| formula | symmetry | functional | E<sub>form</sub> [eV/atom] | expt. |
|---|---|---|---|---|
| C40 chromium disilicide | - | r²SCAN+D3 | -0.3 | formation enthalpy -23.1 kcal/mol (298 K) |
| orthorhombic Hg3SSeTe | Imm2, #44 | DFT (PBEsol) | -0.2 | - |